Computed values

Pd3Cu2 (R-3m) was studied in r2SCAN meta-GGA, where its volume equals 13.7 Å³ per atom.

ilmenite-type LiAsO3 (R-3) was studied in r2SCAN+SOC, where its r2SCAN gap with the coupling equals 4.60 eV.

Within r2SCAN+rVV10, TaHSeS (R3m) is found to have a quadrupole coupling size (S) of 3.31 MHz and a highest NQR line (S) of 1.65 MHz.

Na3Sc2RuO6 (C2/m) was studied in r2SCAN meta-GGA, where its effective density of valence states at 300 K equals 1.8e+20 per cm³, its distance to the next valence band of its spin equals 0.06 eV and its distance to the valence top of the other spin equals 0.35 eV.